DFT results

Within SevenNet-l3i5+D3(BJ) (machine-learned potential), BaAg$_{2}$SnSeS$_{2}$Te [P1] is found to have a conventional cell volume of 214.2 Å³ and a number of atoms in the cell of 8.
Within LDA, BaCaTi$_{2}$O$_{6}$ [Fm$\bar{3}$m] is found to have a conventional cell volume (40 atoms) of 469.0 Å³ and a volume per atom of 11.73 Å³.
Within r2SCAN, Au$_{2}$CdIn$_{2}$ [P6$_{3}$/mmc] is found to have a conventional cell volume of 231.2 Å³ and a number of formula units Z of 2.
BaCdAu$_{2}$(CN)$_{6}$ [C2/m] was studied in r2SCAN, where its conventional cell volume (Z = 2) equals 665.6 Å³.
Within PET-OMat-S (machine-learned potential), fluorite-type CoSi2 [Fm-3m] is found to have a conventional cell volume of 153.7 Å³, a number of formula units Z of 4 and a volume per atom of 12.81 Å³.
Within r2SCANh, Al$_{35}$GeAs$_{18}$P$_{18}$ [Pm] is found to have a conventional cell volume (72 atoms) of 1553 Å³.
Rb$_{2}$AlS$_{2}$I [C2/m] was studied in HSEsol, where its conventional cell volume (24 atoms) equals 970.1 Å³.
Au2AsPSe8 [P1] was studied in r2SCAN+D3(BJ), where its conventional cell volume equals 347.4 Å³ and its number of formula units Z equals 1.
Within PBEsol, NaPd$_{4}$P$_{2}$ [Cmmm] is found to have a conventional cell volume of 215.5 Å³ and a number of atoms in the cell of 14.
stannite Cu2HgSnSe4 [I-42m] was studied in LDA, where its conventional cell volume equals 376.5 Å³ and its number of atoms in the cell equals 16.
Within MACE-MPA-0+D3(BJ) (machine-learned potential), Sr$_{2}$ScNbO$_{6}$ [I4/m] is found to have a conventional cell volume of 265.9 Å³ and a number of formula units Z of 2.
Within r2SCAN+rVV10, TiAl3-type VPt$_{3}$ is found to have a conventional cell volume of 116.6 Å³ and a number of atoms in the cell of 8.